We ran r2SCAN meta-GGA on barium hafnium phosphide (BaHfP2) (#166) and found that its conventional cell volume (hexagonal axes) is 294.9 Å³ and its number of formula units Z is 3.
When thallium niobium carbide (TlNbC2) (#186) is calculated with GGA-PBE, the conventional cell volume (8 atoms) is 132.1 Å³ and the volume per atom is 16.51 Å³.
When MnAs (Pnma) is calculated with PET-OMat-S (machine-learned potential), the conventional cell volume is 113.2 Å³, the number of formula units Z is 4 and the volume per atom is 14.15 Å³.
When copper iron iodide (Cu2FeI4) (#121) is calculated with r2SCAN meta-GGA, the conventional cell volume is 441.7 Å³ and the number of atoms in the cell is 14.
We ran r²SCAN+rVV10 on scandium cobalt aluminum germanide (Sc3CoAl3Ge2) (#189) and found that its conventional cell volume is 149.9 Å³, its number of formula units Z is 1 and its volume per atom is 16.66 Å³.
When AgAu2SI (P4/nmm) is calculated with r²SCAN+rVV10, the conventional cell volume is 231.1 Å³ and the number of formula units Z is 2.
When VSeS (P21/m) is calculated with r2SCAN meta-GGA, the conventional cell volume is 118.3 Å³ and the number of atoms in the cell is 6.
When CaHfZrIr2 intermetallic (#119) is calculated with HSE06 hybrid DFT, the conventional cell volume is 221.6 Å³, the number of atoms in the cell is 10 and the volume per atom is 22.16 Å³.